Simulation summary

Q: What does r2SCAN meta-GGA give for CsPbSb [#44]?
A: The theoretical density is 5.91 g cm⁻³ and the cohesive energy of the solid is 2.47 eV/atom.

Task: estimate the r2SCAN meta-GGA result for RuOsBeO [#156].
Answer: 1/α at 30.4 nm (TDDFT) 20.1 nm, 1/α at 58.4 nm (TDDFT) 3.9 nm, TDDFT reflectance at 30.4 nm 1.28 % and TDDFT reflectance at 58.4 nm 33.9 %

Task: estimate the DD-r2SCANH with spin-orbit coupling result for Y$_3$ScO$_6$ [#148].
Answer: calculated bandgap energy 7.33 eV

Q: What does DFT (PBEsol) give for Al$_2$B$_2$N$_2$AsP [#156] (2/2 SL)?
A: The enthalpy of formation is -0.70 eV/atom.

Task: estimate the r2SCAN meta-GGA result for TiBe$_2$Si [#166].
Answer: theoretical density 3.47 g cm⁻³, cohesive energy of the solid 4.52 eV/atom and DOS at E$_F$ 0.30 per eV per atom

Task: estimate the DFT (PBE) result for Ca$_4$Eu$_2$Mg$_3$ [#140].
Answer: bulk modulus B 20 GPa

Q: What does r2SCAN meta-GGA give for La$_2$Co$_4$Ge$_3$Sb [#99]?
A: The theoretical density is 7.79 g cm⁻³, the energy above the convex hull of competing phases is 75 meV/atom, the cohesive energy of the solid is 4.62 eV/atom and the DOS at E$_F$ is 0.53 per eV per atom.

Q: What does r2SCAN meta-GGA give for SbFeO$_2$F$_2$ [#15] (ε$_{biax}$ = +2% in the (100) plane, all other strains zero)?
A: The maximum local spin moment is 4.165 μ_B, the E$_{strained}$ − E$_{unstrained}$ is 4.332 meV/atom and the mean biaxial stress (tension positive) is 3.080 GPa.

Task: estimate the DFT (PBEsol) result for TlSe-type TlInSe$_2$.
Answer: elastic-constant Debye temperature T$_D$ 157.7 K

Q: What does r2SCAN+rVV10, averaged at 300 K give for TaNbO$_4$Br$_2$ [#11]?
A: The avg. m$_h$* is 1.94 m₀.

Task: estimate the r2SCAN+rVV10 result for TlSmS$_2$ [#166].
Answer: theoretical density 6.46 g cm⁻³ and energy above the convex hull of competing phases -19 meV/atom

Task: estimate the r2SCAN+D4 result for P$_{14}$S$_6$ [#1].
Answer: calculated smallest direct gap 1.93 eV

Task: estimate the r2SCAN+rVV10 result for Ca$_2$BiNbO$_6$ [#146].
Answer: theoretical density 5.74 g cm⁻³, energy above the convex hull of competing phases 45 meV/atom and cohesive energy of the solid 5.85 eV/atom

Task: estimate the AM05 result for a substitutional arsenic impurity at the carbon site (5-fold site) in rhombohedral Al$_4$C$_3$ (+1.5% biaxial strain in the (0001) plane, 1/12 doping).
Answer: calculated largest spacing between adjacent energy levels near the Fermi level 0.693 eV and calculated energy gap between occupied and unoccupied states 0.000 eV
Experiment gives undoped Al4C3 (R-3m) a band gap of 2.0 eV (approximate value).

Q: What does r2SCAN meta-GGA give for Au(IO$_3$)$_2$ [#14]?
A: The theoretical density is 5.39 g cm⁻³, the energy above the convex hull of competing phases is 77 meV/atom and the cohesive energy of the solid is 2.68 eV/atom.

Task: estimate the HSE06 hybrid DFT result for LiNb(BO$_3$)$_2$ [#148].
Answer: volume per atom 9.9 A^3/atom